crystal  space group  theory  remark  result
Nd2HgSnO6  P4/mmm  PBEsol  -  cell volume V 142.8 Å³; number of formula units Z 1; volume per atom 14.28 Å³
Cu3AgIn4S8  C2  PBEsol  -  cell volume V 688.7 Å³; number of atoms in the cell 32
Cu20GeO40As7  P1  r2SCAN+U  -  cell volume V (68 atoms) 781.3 Å³; volume per atom 11.49 Å³
Ni2B  I4/mcm  revPBE  -  cell volume V (12 atoms) 107.3 Å³; volume per atom 8.940 Å³
InSb  Cmcm  r2SCAN  -  cell volume V (24 atoms) 697.0 Å³; volume per atom 29.04 Å³
Tl2Pt3  P63/mmc  r2SCAN+rVV10  -  cell volume V 386.0 Å³; number of atoms in the cell 20; volume per atom 19.30 Å³
MnKCsF4  I4mm  CHGNet 0.3.0+D3(BJ) (machine-learned potential)  -  cell volume V 258.3 Å³; number of atoms in the cell 14
La2I  P-3m1  r2SCAN  -  cell volume V (3 atoms) 114.0 Å³
Ag2SrTe2  C2/c  r2SCAN+D3(BJ)-ATM  -  cell volume V (20 atoms) 610.4 Å³
MoTiSeTe3  P3m1  r2SCAN+rVV10  -  cell volume V 151.9 Å³; number of formula units Z 1
HgCdSSe  R3m  PET-OMAD-S (machine-learned potential)  -  cell volume V (hexagonal axes) 320.3 Å³; number of formula units Z 3; volume per atom 26.69 Å³
Ca3RhBi3  Pmn21  r2SCAN  -  cell volume V (Z = 10) 2020 Å³
Mg3MnTe4  P-4m2  LDA  -  cell volume V (Z = 1) 249.5 Å³; volume per atom 31.19 Å³
Au8CuAg3  C222  PBE+D3(BJ)  -  cell volume V (Z = 2) 430.0 Å³; volume per atom 17.92 Å³
1T-PtS2  P-3m1  LDA  doubtful: it relaxed to a cell whose proportions differ from the given one's by over 8%  cell volume V 49.49 Å³; number of formula units Z 1; volume per atom 16.50 Å³
Ir5MnMg2B2  P4/mbm  r2SCAN  -  cell volume V (20 atoms) 258.2 Å³
Ca8BiPTe4Br2  C222  PBEsol  -  cell volume V 951.8 Å³; number of formula units Z 2; volume per atom 29.75 Å³
face-centered cubic Li  -  PBEsol  -  cell volume V (4 atoms) 80.13 Å³; volume per atom 20.03 Å³
Cu2AlGaO4  P-3m1  PBE  -  cell volume V 86.73 Å³; number of atoms in the cell 8
Y3Bi4O8Cl5  P4mm  r2SCAN  -  cell volume V (Z = 1) 354.6 Å³
Ni6HfGe3Si3  P-6m2  PET-OMat-S (machine-learned potential)  -  cell volume V 168.1 Å³; number of atoms in the cell 13
CrCoO4  Cmcm  MACE-MPA-0 (machine-learned potential)  -  cell volume V 305.2 Å³; number of formula units Z 4
AlGa6BP4Sb4  Cm  r2SCAN  -  cell volume V (Z = 2) 739.8 Å³
Nb3Se  Pm-3n  PBEsol  -  cell volume V 131.6 Å³; number of formula units Z 2